Computed values

Task: estimate the DFT-PBEsol result for CrIr3 in Pm-3m.
Answer: cell volume (Z = 1) 53.88 Å³

Q: What does DFT-r2SCAN give for SrCuBi in P63/mmc?
A: The cell volume (6 atoms) is 166.1 Å³.

Q: What does r2SCAN+rVV10 give for Cd3Zn2TeSe4 in Imm2?
A: The unit cell volume is 536.8 Å³ and the number of formula units Z is 2.

Task: estimate the DFT-r2SCAN result for CuCdAlTe3 in Cm.
Answer: volume of the conventional unit cell 357.7 Å³, number of atoms in the cell 12 and volume per atom 29.81 Å³

Q: What does EAM (force field) give for CoCu7 in P2/m?
A: The unit cell volume is 93.89 Å³ and the number of formula units Z is 1.

Task: estimate the r2SCAN+U result for CsCoO2 in Cc.
Answer: volume of the unit cell (32 atoms) 689.3 Å³

Q: What does DFT-PBEsol give for Ga4PAsSb2 in Amm2?
A: The unit-cell volume is 396.8 Å³ and the number of formula units Z is 2.

Task: estimate the DFT-HSE06 result for Cd2Mn3O8 in C2/m (remark: not the ground state).
Answer: volume of the unit cell (Z = 2) 291.0 Å³ and volume per atom 11.19 Å³